We ran a learned potential on amorphous Al54Si46 oxide and found that its mass density (ρ) is 2.543 g/cm^3, its number of atoms per unit volume is 75.770 atoms/nm³ and its average coordination number of the cations is 4.184.

When Zn<sub>2</sub>PdCo<sub>2</sub> (space group I4/mmm) (double counting: fixed, bands: r2scan, kelvin: 600) is calculated with r2SCAN+DMFT at 600 K with a fixed double counting, the relative DMFT spectral weight of the magnetic ions at the poorer gap edge (taken as 0 for no gap or a gap set by a wide band) is 0.00 %.

We ran r2SCAN with HSE06 band edges on a La vacancy (VLa) in LaSi<sub>2</sub>P<sub>6</sub> (space group Cmc2<sub>1</sub>) (site at 0 0.31 0.98, multiplicity 4, Wyckoff letter a) (remark: further charges may be stable) and found that its (-3/0) CTL above the VBM is 1.06 eV and its (-3/0) CTL below the CBM is 0.40 eV.

We ran r2SCAN with HSE06 band edges on a P vacancy (VP) in GaCdPS (space group R3m) (at the defect's most favorable μ limit) (remark: further charges may be stable) and found that its energy of defect formation with the Fermi level at the gap centre is 2.36 eV.

We ran AMSET without the carriers' screening of phonons (r2SCAN's bands fitted to HSE06's, with spin-orbit coupling) on Ga<sub>4</sub>GeSb<sub>2</sub>Se (space group I-42m) and found that its hole mobility at 600 K (AMSET) is 132 cm² V⁻¹ s⁻¹, its (S²σ)_max for hole doping (AMSET, T = 600 K) is 34.4 μW/(cm K²), its AMSET-predicted Seebeck coefficient α at n<sub>h</sub> = 10¹⁹ cm⁻³ and T = 600 K is 337 μV K⁻¹, its peak p-type ZT at 600 K with an assumed lattice thermal conductivity is 1.04, its AMSET hole mobility along the second-best axis at 600 K is 132 cm² V⁻¹ s⁻¹ and its inverse hole lifetime due to polar phonons in the impurity-free crystal at 600 K is 26.8 per ps.

When 193Ir Mössbauer spectroscopy of ZnPtIrTi (space group I-4m2) is calculated with r2SCAN meta-GGA, the isomeric shift of iridium referred to Ir metal is 0.26 mm/s.

We ran r2SCAN meta-GGA on Zr2CuGe (space group P21/m) and found that its (ρλ)_max (worst transport axis) is 29.9 ×10⁻¹⁶ Ω m² and its transport spin polarisation is 15 %.

We ran PBEsol+D3(BJ) on the (0 1 0) surface plane of SnCdAsSb (space group Cc) (17.9 Å slab) (remark: doubtful: it includes the strain energy of another functional's geometry) and found that its surface energy γ is 0.71 J/m².

When Nb at the Mg position (NbMg) in cubic Mg<sub>2</sub>Si (dopant: Nb, 2.5%) is calculated with DFT (PBEsol) (remark: doubtful: the moment doesn't fit the electron count, so bands are partly filled on this k-mesh), the total spin magnetic moment of the cell is 1.5 Bohr magnetons and the maximum spin magnetic moment on a single atom is 0.585 Bohr magnetons.

When ZrFeIrAl (space group F-43m) is calculated with r2SCAN meta-GGA, the maximum thickness-shear-mode (TSM) coupling coefficient k² is 0.5 %, the maximum e<sub>31</sub>,f of a clamped film is 0.50 C m⁻² and the maximum piezoelectric energy-harvesting figure of merit (FOM) is 0.65 GPa.

We ran r2SCAN + spin-orbit coupling on Sr5OS4 (space group I4) and found that its spin-orbit split-off energy is 0.095 eV, its SOC-induced valence-band spin splitting is 0.00 meV and its conduction-band spin splitting Δ<sub>c</sub> is 0.00 meV.

When AuAgCu<sub>2</sub> (space group Cm) is calculated with r2SCAN meta-GGA, the PDOS(E<sub>F</sub>) of copper 3d orbitals per eV per atom of Cu is 0.089, the PDOS(E<sub>F</sub>) of silver 4d orbitals per eV per atom of Ag is 0.044 and the PDOS(E<sub>F</sub>) of gold 5d orbitals per eV per atom of Au is 0.10.

When CdCN<sub>3</sub>H<sub>6</sub>Br<sub>3</sub> (space group C2/c) is calculated with r2SCAN+rVV10, the first-neighbor distance r(N–H) is 1.01 angstrom, the first-neighbor distance r(C–N) is 1.33 angstrom, the first-neighbor distance r(H–Br) is 2.49 angstrom and the first-neighbor distance r(Cd–Br) is 2.59 angstrom.

When the (1 0 0) surface plane of CuCsF<sub>3</sub> (space group P4/mbm) (6.4 Å slab) is calculated with r2SCAN meta-GGA (remark: doubtful), the maximum spin magnetic moment on a single atom is 0.763 Bohr magnetons.

When AgZn7Ga4 (space group P-3m1) is calculated with r2SCAN meta-GGA, the ε″ (interband, 3 eV) is 10 and the ε″ (interband, 5 eV) is 1.9.

When GaRhMnTa (space group F-43m) is calculated with r2SCAN meta-GGA, the mean atomic volume is 13.9 Å^3/atom.

We ran r2SCAN+U shifted to the HSE06 gap on Na2FeCl2F4 (space group C2/m) and found that its calculated excess of the optical onset over the energy gap is 0.01 eV, its direct absorption onset at α = 10 μm⁻¹ is 3.88 eV, its coefficient of direct absorption for 589 nm light is 0.00 per μm and its maximum theoretical PV efficiency for a 0.5-micrometer-thick absorber (direct absorption only) is 7.9 %.

We ran r2SCAN meta-GGA on PdNi<sub>3</sub>ZrHf<sub>2</sub>As<sub>4</sub> (space group Pm) and found that its average QTAIM charge of Hf is 1.69 e, its average QTAIM charge of Zr is 1.63 e, its average QTAIM charge of Ni is -0.20 e, its average QTAIM charge of Pd is -0.59 e and its average QTAIM charge of As is -0.95 e.

When amorphous silicon yttrium oxynitride (Si<sub>0.64</sub>Y<sub>0.36</sub>O<sub>1.661</sub>N<sub>0.106</sub>) is calculated with a learned potential, the mass density (ρ) is 3.407 g/cm^3, the number of atoms per unit volume is 72.747 atoms/nm³ and the average coordination number of the cations is 4.907.

When ordered Hf<sub>0.375</sub>Zr<sub>0.5</sub>Ti<sub>0.125</sub> (space group Pmm2) is calculated with r2SCAN meta-GGA, the electric field gradient V<sub>zz</sub> at Ti is -0.94 ×10²¹ V/m², the asymmetry parameter of the electric field gradient at Ti is 0.22, the absolute value of the nuclear quadrupole coupling constant of titanium is 5.62 MHz and the highest nuclear quadrupole resonance frequency of titanium is 1.20 MHz.

When NbCsO<sub>3</sub> (space group R3m) is calculated with r2SCANh, the calculated lowest direct band-gap energy E<sub>dir</sub> is 4.565 eV.

We ran r2SCAN meta-GGA on Mn (space group C2/m) and found that its elastic tensor component C<sub>11</sub> is 151 GPa, its elastic tensor component C<sub>12</sub> is 81.2 GPa, its elastic tensor component C<sub>13</sub> is 23.1 GPa, its elastic tensor component C<sub>22</sub> is 94.6 GPa, its elastic tensor component C<sub>23</sub> is 12.7 GPa and its elastic tensor component C<sub>33</sub> is 194 GPa.

We ran r2SCAN+rVV10 on NpRbSe<sub>2</sub> (space group R-3m) and found that its magnitude of m<sub>s</sub>(Np) with SOC is 3.62 Bohr magnetons and its total spin magnetization with SOC is 3.88 μB per formula unit.

When Na<sub>2</sub>RbSbO<sub>4</sub> (space group I-42m) (ε<sub>biax</sub> = +3% in the (001) plane, all other strains zero) is calculated with r2SCAN meta-GGA, the lowest optical phonon frequency at Γ (imaginary shown as negative) is 94.13 cm⁻¹, the average high-frequency dielectric constant is 2.656, the direction-averaged n(0) is 1.630 and the Δn (n<sub>e</sub> − n<sub>o</sub>) is 0.015.

We ran r2SCAN meta-GGA on the (102) surface of ScGaAl2O6 (space group Pna21) and found that its surface energy γ is 1.63 J/m².

When the Se self-interstitial (Se<sub>i</sub>) in Cd<sub>3</sub>Te<sub>2</sub>Se (space group Cc) is calculated with HSE06 hybrid DFT, the (+1/+2) CTL above the VBM is 0.07 eV, the (+1/+2) CTL below the CBM is 1.40 eV, the (0/+1) CTL above the VBM is 0.31 eV and the (0/+1) CTL below the CBM is 1.16 eV.

When MgPtIn (space group P-62m) is calculated with r2SCAN meta-GGA, the ε″ (interband, 3 eV) is 7.2 and the ε″ (interband, 5 eV) is 6.7.

We ran r2SCAN+rVV10 with HSE06 band edges on rhombohedral RbLaS2(10-14) on a trigonal platinum disulfide (0001) substrate and found that its barrier height for holes going from the film to the substrate is -0.11 eV and its barrier height for electrons going from the substrate to the film is 2.12 eV.

When orthorhombic ScAlO<sub>3</sub>(100) on top of cubic AlAs(110) is calculated with r2SCAN+rVV10 with HSE06 band edges, the barrier height for holes going from the film to the substrate is -3.37 eV and the barrier height for electrons going from the substrate to the film is 1.19 eV.

We ran r2SCAN meta-GGA on PbBePSb (space group Cc) (at the lattice parameters of BeSnPSb) and found that its avg. NN distance r<sub>NN</sub> is 2.332 angstrom and its ⟨d⟩ from the Pb site to its 4 NNs is 2.741 angstrom.

When Ga<sub>6</sub>Ag<sub>2</sub>Mg (space group P2<sub>1</sub>/c) is calculated with r2SCAN meta-GGA, the PDOS(E<sub>F</sub>) of silver 4d orbitals per eV per atom of Ag is 0.065, the PDOS(E<sub>F</sub>) of gallium 4s orbitals per eV per atom of Ga is 0.094 and the PDOS(E<sub>F</sub>) of gallium 4p orbitals per eV per atom of Ga is 0.31.

We ran r2SCAN meta-GGA on Y3Cu2Al9 (space group Immm) and found that its ε″ (interband, 3 eV) is 21 and its ε″ (interband, 5 eV) is 7.0.